| Crystal | Symmetry | System | Method | Remark | Result |
|---|---|---|---|---|---|
| ScSiTe3 | P-31m | electrons | r²SCAN+SOC | The undoped crystal's own electrons and holes change the coefficient by 10 μV/K or more up to 10¹⁸ per cm³ at 600 K and up to 10¹⁹ at 900 K, and the second set's often at heavier doping and lower temperature too. Those values, of which some even have their sign reversed, hang on the gap, and on giving electrons and holes the same relaxation time. r2SCAN usually makes a gap too narrow. HSE06 gives these bands a gap of 0.97 eV | Seebeck coefficient at 600 K and a carrier concentration of 1e+18 cm⁻³ -514 uV/K; Seebeck coefficient at 600 K and a carrier concentration of 1e+19 cm⁻³ -448 uV/K; Seebeck coefficient at 600 K and a carrier concentration of 1e+20 cm⁻³ -257 uV/K; Seebeck coefficient at 600 K and a carrier concentration of 1e+21 cm⁻³ -89 uV/K |
| C4H14CdCl4N2 | P21/c | holes | HSE06+SOC | - | Seebeck coefficient at 600 K and a carrier concentration of 1e+18 cm⁻³ 759 uV/K; Seebeck coefficient at 600 K and a carrier concentration of 1e+19 cm⁻³ 560 uV/K; Seebeck coefficient at 600 K and a carrier concentration of 1e+20 cm⁻³ 362 uV/K; Seebeck coefficient at 600 K and a carrier concentration of 1e+21 cm⁻³ 158 uV/K |
| InBiS2 | C2/c, no. 15 | conduction electrons | r²SCAN+SOC | The undoped crystal's own electrons and holes change the coefficient by 10 μV/K or more up to 10²¹ per cm³ at 300 K, up to 10²¹ at 600 K and up to 10²¹ at 900 K, and the second set's often at heavier doping and lower temperature too. Those values hang on the overlap, and on giving electrons and holes the same relaxation time. r2SCAN can close a real gap. HSE06 gives these bands no gap | Seebeck coefficient at 600 K and a carrier concentration of 1e+18 cm⁻³ -3 uV/K; Seebeck coefficient at 600 K and a carrier concentration of 1e+19 cm⁻³ -3 uV/K; Seebeck coefficient at 600 K and a carrier concentration of 1e+20 cm⁻³ -3 uV/K |
| InSb | - | conduction electrons | HSE06+SOC | - | Seebeck coefficient at 600 K and a carrier concentration of 1e+18 cm⁻³ -111 uV/K; Seebeck coefficient at 600 K and a carrier concentration of 1e+19 cm⁻³ -65 uV/K |
| ordered Ga0.5Al0.5Te | P-6m2, no. 187 | conduction electrons | HSE06+SOC | - | Seebeck coefficient at 600 K and a carrier concentration of 1e+18 cm⁻³ -576 uV/K; Seebeck coefficient at 600 K and a carrier concentration of 1e+19 cm⁻³ -378 uV/K; Seebeck coefficient at 600 K and a carrier concentration of 1e+20 cm⁻³ -186 uV/K; Seebeck coefficient at 600 K and a carrier concentration of 1e+21 cm⁻³ -68 uV/K |
| Hf3Ba4S10 | I4/mmm, no. 139 | valence-band holes | HSE06+SOC | - | Seebeck coefficient at 600 K and a carrier concentration of 1e+18 cm⁻³ 729 uV/K; Seebeck coefficient at 600 K and a carrier concentration of 1e+19 cm⁻³ 531 uV/K; Seebeck coefficient at 600 K and a carrier concentration of 1e+20 cm⁻³ 334 uV/K; Seebeck coefficient at 600 K and a carrier concentration of 1e+21 cm⁻³ 143 uV/K |
| rock-salt SrPo | - | valence-band holes | HSE06+SOC | - | Seebeck coefficient at 600 K and a carrier concentration of 1e+18 cm⁻³ 502 uV/K; Seebeck coefficient at 600 K and a carrier concentration of 1e+19 cm⁻³ 306 uV/K; Seebeck coefficient at 600 K and a carrier concentration of 1e+20 cm⁻³ 132 uV/K |
| Ba2MgAsP | Cmc21 | electrons | r²SCAN+SOC | - | Seebeck coefficient at 600 K and a carrier concentration of 1e+18 cm⁻³ -511 uV/K; Seebeck coefficient at 600 K and a carrier concentration of 1e+19 cm⁻³ -316 uV/K; Seebeck coefficient at 600 K and a carrier concentration of 1e+20 cm⁻³ -144 uV/K; Seebeck coefficient at 600 K and a carrier concentration of 1e+21 cm⁻³ -70 uV/K |
| K2ZnBr4 | P21/m | holes | r²SCAN+SOC | - | Seebeck coefficient at 600 K and a carrier concentration of 1e+18 cm⁻³ 690 uV/K; Seebeck coefficient at 600 K and a carrier concentration of 1e+19 cm⁻³ 492 uV/K; Seebeck coefficient at 600 K and a carrier concentration of 1e+20 cm⁻³ 297 uV/K; Seebeck coefficient at 600 K and a carrier concentration of 1e+21 cm⁻³ 120 uV/K |
| Al2Mo3O12 | Pbcn | holes | HSE06 hybrid DFT | - | Seebeck coefficient at 600 K and a carrier concentration of 1e+18 cm⁻³ 764 uV/K; Seebeck coefficient at 600 K and a carrier concentration of 1e+19 cm⁻³ 565 uV/K; Seebeck coefficient at 600 K and a carrier concentration of 1e+20 cm⁻³ 368 uV/K; Seebeck coefficient at 600 K and a carrier concentration of 1e+21 cm⁻³ 179 uV/K |
| AuZnF5 | P-1, no. 2 | conduction electrons | HSE06+SOC | - | Seebeck coefficient at 600 K and a carrier concentration of 1e+18 cm⁻³ -765 uV/K; Seebeck coefficient at 600 K and a carrier concentration of 1e+19 cm⁻³ -567 uV/K; Seebeck coefficient at 600 K and a carrier concentration of 1e+20 cm⁻³ -370 uV/K; Seebeck coefficient at 600 K and a carrier concentration of 1e+21 cm⁻³ -181 uV/K |
| weberite-type TaY3O7 | C2221, no. 20 | conduction electrons | HSE06+SOC | - | Seebeck coefficient at 600 K and a carrier concentration of 1e+18 cm⁻³ -685 uV/K; Seebeck coefficient at 600 K and a carrier concentration of 1e+19 cm⁻³ -488 uV/K; Seebeck coefficient at 600 K and a carrier concentration of 1e+20 cm⁻³ -294 uV/K; Seebeck coefficient at 600 K and a carrier concentration of 1e+21 cm⁻³ -121 uV/K |